r2SCAN+rVV10 predicts that RbTl5Cl6 in C2/m has a unit cell volume (24 atoms) of 783.1 Å³.

GGA-PBEsol predicts that NiCu₂AuSn₂ in No. 107 has a unit cell volume of 193.8 Å³, a number of atoms in the cell of 12 and a volume per atom of 16.15 Å³.

GGA-PBE predicts that Cd₂SbCl in No. 166 has a unit cell volume (hexagonal axes) of 333.3 Å³ and a number of formula units Z of 3.

SCAN+rVV10 gives MgRh2NiC in P4/mmm a unit cell volume of 60.65 Å³ and a number of formula units Z of 1.

r²SCAN predicts that rutile SnO₂ in No. 136 has a unit cell volume of 72.87 Å³ and a number of atoms in the cell of 6.

GGA-PBEsol predicts that KH₂N in No. 8 has a unit cell volume (Z = 2) of 105.9 Å³.

revM06 gives MgHgTe₂ in No. 160 a unit cell volume (hexagonal axes) of 410.1 Å³ and a number of formula units Z of 3.

PET-OMAD-S (machine-learned potential) predicts that Ge₈Se₃Te₅ in No. 8 has a unit cell volume of 787.9 Å³ and a number of formula units Z of 2.

SevenNet-0 (machine-learned potential) gives YP in Fm-3m a unit cell volume (Z = 4) of 183.2 Å³ and a volume per atom of 22.90 Å³.

rev-vdW-DF2 gives 1T-PtS₂ a unit cell volume of 54.75 Å³, a number of formula units Z of 1 and a volume per atom of 18.25 Å³.

mBEEF predicts that GaAl5As5Sb in P3m1 has a unit cell volume of 286.0 Å³ and a number of formula units Z of 1.

GFN1-xTB (tight binding) gives SnSi₉ in No. 8 a unit cell volume of 454.7 Å³ and a number of formula units Z of 2.

GGA-PBE gives RhAsO in P212121 a unit cell volume (Z = 4) of 171.7 Å³ and a volume per atom of 14.31 Å³.

PBE+D3(BJ) predicts that Mo2SSe2Te in P21/m has a unit cell volume of 248.3 Å³ and a number of atoms in the cell of 12.

r²SCAN predicts that Ta₃Mn₃N in No. 109 has a unit cell volume of 767.2 Å³, a number of atoms in the cell of 56 and a volume per atom of 13.70 Å³.

r2SCAN+U gives Fe₇Mo₃O₁₈ in No. 65 a unit cell volume of 666.4 Å³, a number of formula units Z of 2 and a volume per atom of 11.90 Å³.